{"formula": "Ba2YCu5S6", "sg": "C2/m", "xc": "DFT (r2SCAN)", "F_vib including zero-point energy at 50 K [meV atom⁻¹]": 30, "F_vib including zero-point energy at 100 K [meV atom⁻¹]": 25, "F_vib including zero-point energy at 200 K [meV atom⁻¹]": 5, "F_vib including zero-point energy at 298 K [meV atom⁻¹]": -27, "F_vib including zero-point energy at 600 K [meV atom⁻¹]": -166, "F_vib including zero-point energy at 1000 K [meV atom⁻¹]": -411}
{"formula": "CaBi2O4", "sg": "C2/m", "xc": "DFT (r2SCAN)", "F_vib including zero-point energy at 50 K [meV atom⁻¹]": 49, "F_vib including zero-point energy at 100 K [meV atom⁻¹]": 46, "F_vib including zero-point energy at 200 K [meV atom⁻¹]": 31, "F_vib including zero-point energy at 298 K [meV atom⁻¹]": 8, "F_vib including zero-point energy at 600 K [meV atom⁻¹]": -103, "F_vib including zero-point energy at 1000 K [meV atom⁻¹]": -307}
{"formula": "GaCrV2O6", "sg": "R3", "xc": "r²SCAN+U", "F_vib including zero-point energy at 50 K [meV atom⁻¹]": 72, "F_vib including zero-point energy at 100 K [meV atom⁻¹]": 71, "F_vib including zero-point energy at 200 K [meV atom⁻¹]": 65, "F_vib including zero-point energy at 298 K [meV atom⁻¹]": 52, "F_vib including zero-point energy at 600 K [meV atom⁻¹]": -22, "F_vib including zero-point energy at 1000 K [meV atom⁻¹]": -175}
{"formula": "orthorhombic Ba₂ScAlTe₅", "sg": "Cmc2₁", "xc": "r²SCAN+rVV10", "F_vib including zero-point energy at 50 K [meV atom⁻¹]": 21, "F_vib including zero-point energy at 100 K [meV atom⁻¹]": 13, "F_vib including zero-point energy at 200 K [meV atom⁻¹]": -15, "F_vib including zero-point energy at 298 K [meV atom⁻¹]": -55, "F_vib including zero-point energy at 600 K [meV atom⁻¹]": -221, "F_vib including zero-point energy at 1000 K [meV atom⁻¹]": -501}
{"formula": "rhombohedral Sr₂NH", "sg": "R3̄m", "xc": "DFT (r2SCAN)", "F_vib including zero-point energy at 50 K [meV atom⁻¹]": 55, "F_vib including zero-point energy at 100 K [meV atom⁻¹]": 53, "F_vib including zero-point energy at 200 K [meV atom⁻¹]": 39, "F_vib including zero-point energy at 298 K [meV atom⁻¹]": 17, "F_vib including zero-point energy at 600 K [meV atom⁻¹]": -88, "F_vib including zero-point energy at 1000 K [meV atom⁻¹]": -284}
{"formula": "hexagonal perovskite Ba₅Ta₄O₁₅", "xc": "DFT (r2SCAN)", "F_vib including zero-point energy at 50 K [meV atom⁻¹]": 57, "F_vib including zero-point energy at 100 K [meV atom⁻¹]": 55, "F_vib including zero-point energy at 200 K [meV atom⁻¹]": 42, "F_vib including zero-point energy at 298 K [meV atom⁻¹]": 21, "F_vib including zero-point energy at 600 K [meV atom⁻¹]": -81, "F_vib including zero-point energy at 1000 K [meV atom⁻¹]": -272}
{"formula": "monoclinic YBiS₃", "sg": "P2₁/m", "xc": "r²SCAN+rVV10", "F_vib including zero-point energy at 50 K [meV atom⁻¹]": 32, "F_vib including zero-point energy at 100 K [meV atom⁻¹]": 28, "F_vib including zero-point energy at 200 K [meV atom⁻¹]": 8, "F_vib including zero-point energy at 298 K [meV atom⁻¹]": -22, "F_vib including zero-point energy at 600 K [meV atom⁻¹]": -157, "F_vib including zero-point energy at 1000 K [meV atom⁻¹]": -395}
{"formula": "orthorhombic ZnPt₃O₆", "sg": "Cmmm", "xc": "DFT (r2SCAN)", "F_vib including zero-point energy at 50 K [meV atom⁻¹]": 72, "F_vib including zero-point energy at 100 K [meV atom⁻¹]": 71, "F_vib including zero-point energy at 200 K [meV atom⁻¹]": 62, "F_vib including zero-point energy at 298 K [meV atom⁻¹]": 46, "F_vib including zero-point energy at 600 K [meV atom⁻¹]": -37, "F_vib including zero-point energy at 1000 K [meV atom⁻¹]": -201}
{"formula": "orthorhombic Sr₂Mn₂O₄Se", "sg": "Pnma", "xc": "DFT (r2SCAN)", "F_vib including zero-point energy at 50 K [meV atom⁻¹]": 54, "F_vib including zero-point energy at 100 K [meV atom⁻¹]": 52, "F_vib including zero-point energy at 200 K [meV atom⁻¹]": 38, "F_vib including zero-point energy at 298 K [meV atom⁻¹]": 17, "F_vib including zero-point energy at 600 K [meV atom⁻¹]": -88, "F_vib including zero-point energy at 1000 K [meV atom⁻¹]": -284}
{"formula": "trigonal Li₂CeP₂", "sg": "P3̄m1", "xc": "DFT (r2SCAN)", "F_vib including zero-point energy at 50 K [meV atom⁻¹]": 45, "F_vib including zero-point energy at 100 K [meV atom⁻¹]": 43, "F_vib including zero-point energy at 200 K [meV atom⁻¹]": 31, "F_vib including zero-point energy at 298 K [meV atom⁻¹]": 10, "F_vib including zero-point energy at 600 K [meV atom⁻¹]": -96, "F_vib including zero-point energy at 1000 K [meV atom⁻¹]": -294}
{"formula": "double perovskite La₂MgPtO₆", "xc": "DFT (r2SCAN)", "F_vib including zero-point energy at 50 K [meV atom⁻¹]": 61, "F_vib including zero-point energy at 100 K [meV atom⁻¹]": 59, "F_vib including zero-point energy at 200 K [meV atom⁻¹]": 48, "F_vib including zero-point energy at 298 K [meV atom⁻¹]": 30, "F_vib including zero-point energy at 600 K [meV atom⁻¹]": -62, "F_vib including zero-point energy at 1000 K [meV atom⁻¹]": -241}
{"formula": "monoclinic Ag₂In₂Te₃Se", "sg": "C2", "xc": "r²SCAN+rVV10", "F_vib including zero-point energy at 50 K [meV atom⁻¹]": 18, "F_vib including zero-point energy at 100 K [meV atom⁻¹]": 9, "F_vib including zero-point energy at 200 K [meV atom⁻¹]": -23, "F_vib including zero-point energy at 298 K [meV atom⁻¹]": -66, "F_vib including zero-point energy at 600 K [meV atom⁻¹]": -242, "F_vib including zero-point energy at 1000 K [meV atom⁻¹]": -537}
{"formula": "trigonal Ba₃Mg₂Cu₂Sb₄", "sg": "P3̄m1", "xc": "r²SCAN+rVV10", "F_vib including zero-point energy at 50 K [meV atom⁻¹]": 22, "F_vib including zero-point energy at 100 K [meV atom⁻¹]": 15, "F_vib including zero-point energy at 200 K [meV atom⁻¹]": -11, "F_vib including zero-point energy at 298 K [meV atom⁻¹]": -49, "F_vib including zero-point energy at 600 K [meV atom⁻¹]": -208, "F_vib including zero-point energy at 1000 K [meV atom⁻¹]": -480}
{"formula": "tetragonal SrAuSi₃", "sg": "I4mm", "xc": "DFT (r2SCAN)", "F_vib including zero-point energy at 50 K [meV atom⁻¹]": 35, "F_vib including zero-point energy at 100 K [meV atom⁻¹]": 31, "F_vib including zero-point energy at 200 K [meV atom⁻¹]": 14, "F_vib including zero-point energy at 298 K [meV atom⁻¹]": -14, "F_vib including zero-point energy at 600 K [meV atom⁻¹]": -142, "F_vib including zero-point energy at 1000 K [meV atom⁻¹]": -370}
{"formula": "Ba2ZnSi2O7", "sg": "C2/c", "xc": "DFT (r2SCAN)", "F_vib including zero-point energy at 50 K [meV atom⁻¹]": 75, "F_vib including zero-point energy at 100 K [meV atom⁻¹]": 72, "F_vib including zero-point energy at 200 K [meV atom⁻¹]": 62, "F_vib including zero-point energy at 298 K [meV atom⁻¹]": 43, "F_vib including zero-point energy at 600 K [meV atom⁻¹]": -46, "F_vib including zero-point energy at 1000 K [meV atom⁻¹]": -219}
{"formula": "orthorhombic Cu₂ZnGeTe₂S₂", "sg": "Fmm2", "xc": "DFT (r2SCAN)", "F_vib including zero-point energy at 50 K [meV atom⁻¹]": 29, "F_vib including zero-point energy at 100 K [meV atom⁻¹]": 24, "F_vib including zero-point energy at 200 K [meV atom⁻¹]": 3, "F_vib including zero-point energy at 298 K [meV atom⁻¹]": -29, "F_vib including zero-point energy at 600 K [meV atom⁻¹]": -171, "F_vib including zero-point energy at 1000 K [meV atom⁻¹]": -418}
{"formula": "orthorhombic Cs₅Nb₂S₄Cl₉", "sg": "Immm", "xc": "r²SCAN+rVV10", "F_vib including zero-point energy at 50 K [meV atom⁻¹]": 29, "F_vib including zero-point energy at 100 K [meV atom⁻¹]": 23, "F_vib including zero-point energy at 200 K [meV atom⁻¹]": 0.0, "F_vib including zero-point energy at 298 K [meV atom⁻¹]": -35, "F_vib including zero-point energy at 600 K [meV atom⁻¹]": -183, "F_vib including zero-point energy at 1000 K [meV atom⁻¹]": -440}
{"formula": "rhombohedral SrRu₂O₈", "sg": "R3̄", "xc": "DFT (r2SCAN)", "F_vib including zero-point energy at 50 K [meV atom⁻¹]": 62, "F_vib including zero-point energy at 100 K [meV atom⁻¹]": 58, "F_vib including zero-point energy at 200 K [meV atom⁻¹]": 42, "F_vib including zero-point energy at 298 K [meV atom⁻¹]": 18, "F_vib including zero-point energy at 600 K [meV atom⁻¹]": -93, "F_vib including zero-point energy at 1000 K [meV atom⁻¹]": -294}
{"formula": "hexagonal Sr₃SbN", "sg": "P6₃/mmc", "xc": "r²SCAN+rVV10", "F_vib including zero-point energy at 50 K [meV atom⁻¹]": 30, "F_vib including zero-point energy at 100 K [meV atom⁻¹]": 24, "F_vib including zero-point energy at 200 K [meV atom⁻¹]": 1, "F_vib including zero-point energy at 298 K [meV atom⁻¹]": -33, "F_vib including zero-point energy at 600 K [meV atom⁻¹]": -180, "F_vib including zero-point energy at 1000 K [meV atom⁻¹]": -434}
{"formula": "cubic ZrVF₆", "sg": "Fm3̄m", "xc": "r²SCAN+U", "F_vib including zero-point energy at 50 K [meV atom⁻¹]": 50, "F_vib including zero-point energy at 100 K [meV atom⁻¹]": 48, "F_vib including zero-point energy at 200 K [meV atom⁻¹]": 34, "F_vib including zero-point energy at 298 K [meV atom⁻¹]": 11, "F_vib including zero-point energy at 600 K [meV atom⁻¹]": -97, "F_vib including zero-point energy at 1000 K [meV atom⁻¹]": -299}
{"formula": "Ba5Gd8Zn4O21", "sg": "I4/m", "xc": "DFT (r2SCAN)", "F_vib including zero-point energy at 50 K [meV atom⁻¹]": 48, "F_vib including zero-point energy at 100 K [meV atom⁻¹]": 45, "F_vib including zero-point energy at 200 K [meV atom⁻¹]": 32, "F_vib including zero-point energy at 298 K [meV atom⁻¹]": 9, "F_vib including zero-point energy at 600 K [meV atom⁻¹]": -100, "F_vib including zero-point energy at 1000 K [meV atom⁻¹]": -302}
{"formula": "hexagonal Er(OH)₃", "sg": "P6₃/m", "xc": "DFT (r2SCAN)", "F_vib including zero-point energy at 50 K [meV atom⁻¹]": 165, "F_vib including zero-point energy at 100 K [meV atom⁻¹]": 164, "F_vib including zero-point energy at 200 K [meV atom⁻¹]": 157, "F_vib including zero-point energy at 298 K [meV atom⁻¹]": 145, "F_vib including zero-point energy at 600 K [meV atom⁻¹]": 77, "F_vib including zero-point energy at 1000 K [meV atom⁻¹]": -59}
{"formula": "WPt2", "sg": "Immm", "xc": "DFT (r2SCAN)", "F_vib including zero-point energy at 50 K [meV atom⁻¹]": 24, "F_vib including zero-point energy at 100 K [meV atom⁻¹]": 20, "F_vib including zero-point energy at 200 K [meV atom⁻¹]": -2, "F_vib including zero-point energy at 298 K [meV atom⁻¹]": -35, "F_vib including zero-point energy at 600 K [meV atom⁻¹]": -182, "F_vib including zero-point energy at 1000 K [meV atom⁻¹]": -436}
{"formula": "triclinic SeS", "sg": "P1", "xc": "r²SCAN+rVV10", "F_vib including zero-point energy at 50 K [meV atom⁻¹]": 32, "F_vib including zero-point energy at 100 K [meV atom⁻¹]": 26, "F_vib including zero-point energy at 298 K [meV atom⁻¹]": -30, "F_vib including zero-point energy at 600 K [meV atom⁻¹]": -173, "F_vib including zero-point energy at 1000 K [meV atom⁻¹]": -422}